Calculated properties

Within r2SCAN+U+rVV10, Ba2 Br8 Cr1 Rb1 (space group P2/m) is found to have a net magnetic moment of 0.00 μB per formula unit.